Calculated properties

- CsCrCl3 (C2/c), at 300 K: r2SCAN+U+rVV10 a-axis lattice thermal conductivity 0.66 W/m-K, κ_L,b 0.60 W/m-K, lattice thermal conductivity κ_l in the c direction 1.2 W/m-K